According to r2SCAN meta-GGA, Nb3S5 (space group P1) has an elastic stiffness constant C24 of 13.5 GPa, an elastic stiffness constant C25 of 8.1 GPa, an elastic stiffness constant C26 of -12.9 GPa, an elastic stiffness constant C34 of 7.0 GPa, an elastic stiffness constant C35 of 22.9 GPa and an elastic stiffness constant C36 of -2.2 GPa. At the r2SCAN meta-GGA level, ScTiCo4Al2 (space group P4/mmm) shows an elastic stiffness constant C11 of 292 GPa, an elastic stiffness constant C12 of 63.3 GPa, an elastic stiffness constant C13 of 86.7 GPa, an elastic stiffness constant C33 of 260 GPa, an elastic stiffness constant C44 of 120 GPa and an elastic stiffness constant C66 of 105 GPa. At the r2SCAN meta-GGA level, SrGa2Sb2O7 (space group R32) shows an elastic stiffness constant C11 of 109 GPa, an elastic stiffness constant C12 of 71.1 GPa, an elastic stiffness constant C13 of 24.8 GPa, an elastic stiffness constant C33 of 81.9 GPa, an elastic stiffness constant C44 of 12.7 GPa and an elastic stiffness constant C14 of 8.1 GPa. At the r2SCAN meta-GGA level, KH2PO4 (space group P-1) shows an elastic stiffness constant C44 of 11.5 GPa, an elastic stiffness constant C55 of 14.8 GPa, an elastic stiffness constant C66 of 14.3 GPa, an elastic stiffness constant C14 of -1.7 GPa, an elastic stiffness constant C15 of -0.9 GPa and an elastic stiffness constant C16 of 5.0 GPa. At the r2SCAN meta-GGA level, Nd3Sb5O12 (space group I-43m) shows an elastic stiffness constant C11 of 127 GPa, an elastic stiffness constant C12 of 32.0 GPa and an elastic stiffness constant C44 of 39.1 GPa. According to r2SCAN+rVV10 and r2SCAN, Mg2Sn2As3P (space group C2) has an elastic stiffness constant C44 of 33.3 GPa, an elastic stiffness constant C55 of 22.4 GPa, an elastic stiffness constant C66 of 35.7 GPa, an elastic stiffness constant C15 of -10.5 GPa, an elastic stiffness constant C25 of 0.9 GPa and an elastic stiffness constant C35 of 9.7 GPa. At the r2SCAN meta-GGA level, IrAuZn2 (space group Cmmm) shows an elastic stiffness constant C44 of 94.7 GPa, an elastic stiffness constant C55 of 70.9 GPa and an elastic stiffness constant C66 of 87.8 GPa. At the r2SCAN meta-GGA level, In3GaO6 (space group R-3) shows an elastic stiffness constant C15 of 19.0 GPa.